Computed values

* InCuNi2 (Fm-3m, no. 225): DFT (r2SCAN) unit cell volume 206.8 Å³, number of formula units Z 4
* Ga2Y3Mg (P4/mmm, no. 123): MS-B86bl unit cell volume 146.4 Å³, number of atoms in the cell 6
* Ni4TaZrSi4 (Cmmm, no. 65): PET-OMat-S (machine-learned potential) unit cell volume 265.9 Å³, number of formula units Z 2, volume per atom 13.30 Å³
* Au5Mo (P-62m, no. 189): EAM (force field) unit cell volume 103.1 Å³, number of formula units Z 1